{"compound": "Y2InCu3O6", "space_group": "C2/m", "system": "at 12 GPa", "method": "GGA-PBEsol", "softest optical mode frequency at q = 0 (negative if unstable) [cm-1]": -83.43, "average ε∞": 5.369, "directionally averaged long-wavelength refractive index": 2.317}
{"compound": "α-SnS", "space_group": "No. 62", "method": "WC", "calculated Eg^dir [eV]": 1.120, "measured": "smallest direct gap 1.3 eV (orthorhombic, bulk)"}